Simulation summary

CdHg3TeSe3 (space group Cm) was studied in DFT (r2SCAN), where its average distance from Se to its 4 nearest neighbors equals 2.684 Å and its average distance from Te to its 4 nearest neighbors equals 2.814 Å.